With r2SCAN+rVV10, we obtain for a-SiCN:H (48 at.% Si, 18 at.% C, 6 at.% N and 28 at.% H, 1.951 g/cm3) (remark: a learned potential made the glass; the alloy has partly unmixed) a Cahill-Pohl minimum thermal conductivity at 300 K of 1.2 W/(m K), a Cahill-Pohl minimum thermal conductivity at high temperature of 1.4 W/(m K), a longitudinal speed of sound of 6.68 km/s and a transverse speed of sound of 4.03 km/s.

Calculations on amorphous Zn79Sn21 oxide with r2SCAN+rVV10 (remark: a learned potential made the glass) yield a Cahill-Pohl minimum thermal conductivity at 300 K of 0.93 W/(m K), a Cahill-Pohl minimum thermal conductivity at high temperature of 1.0 W/(m K), a longitudinal speed of sound of 5.07 km/s and a transverse speed of sound of 2.48 km/s.